When KMoO2 (#166) is calculated with HSE06, the volume of the unit cell (hexagonal axes) is 160.7 Å³ and the number of atoms in the cell is 12.
When Co5Mo7N12 (P-31m) is calculated with r2SCAN, the volume of the unit cell (24 atoms) is 231.6 Å³.
We ran r2SCAN on IrCu3 (#225) and found that its volume of the unit cell is 197.7 Å³ and its number of atoms in the cell is 16.
We ran PBEsol on Ga2SiO5 (#2) and found that its volume of the unit cell (32 atoms) is 323.2 Å³ and its volume per atom is 10.10 Å³.
When KHF2 (#140) is calculated with LDA, the volume of the unit cell is 194.1 Å³ and the number of atoms in the cell is 16.
When AuLiTe4 (#13) is calculated with PBE, the volume of the unit cell is 358.5 Å³ and the number of atoms in the cell is 12.
When CaMnSi2O6 (#148) is calculated with PBEsol, the volume of the unit cell (hexagonal axes) is 373.4 Å³ and the number of atoms in the cell is 30.
We ran r2SCAN on olivine Mn2GeS4 and found that its volume of the unit cell is 567.3 Å³, its number of formula units Z is 4 and its volume per atom is 20.26 Å³.
When RhGeTe (#61) is calculated with r2SCAN, the volume of the unit cell (Z = 8) is 476.6 Å³ and the volume per atom is 19.86 Å³.
We ran r2SCAN on Si4Ge3C (#215) and found that its volume of the unit cell is 144.1 Å³, its number of atoms in the cell is 8 and its volume per atom is 18.01 Å³.
When CdBi2S4 (#166) is calculated with r²SCAN+rVV10, the volume of the unit cell (hexagonal axes) is 511.9 Å³ and the number of atoms in the cell is 21.
When TiMo3 (P4/mmm) is calculated with r²SCAN+D3(BJ)-ATM, the volume of the unit cell is 61.73 Å³, the number of atoms in the cell is 4 and the volume per atom is 15.43 Å³.
We ran r2SCAN on ZnAlAsS (#160) and found that its volume of the unit cell (hexagonal axes) is 255.0 Å³ and its number of atoms in the cell is 12.
We ran SOGGA on SnGe (F-43m) and found that its volume of the unit cell (8 atoms) is 225.7 Å³.
We ran PBEsol on Cs2PuBr5Cl (#8) and found that its volume of the unit cell (Z = 2) is 638.6 Å³.
We ran r2SCAN on Mg2HgTe3 (#9) and found that its volume of the unit cell is 821.8 Å³ and its number of atoms in the cell is 24.